DFT results

Within r2SCAN+D3(BJ), B₅PAs₃Sb (R3m, no. 160) (+1% (0001) biaxial strain, out-of-plane dimension fixed) is found to have an effective mass of electrons of 0.32 m0.